{"formula": "FeTi2O6", "sg": "P42/mnm", "xc": "a test of r²SCAN+U's magnetic order (no splitting calculated)", "remark": "not an altermagnet", "mean altermagnetic splitting in HSE06 [eV]": 0.000}
{"formula": "CuSiO3", "sg": "Pmma", "xc": "a test of r²SCAN+U+rVV10's magnetic order (no splitting calculated)", "remark": "not an altermagnet, but too close in energy to one to be ranked", "mean altermagnetic splitting in HSE06 [eV]": 0.000}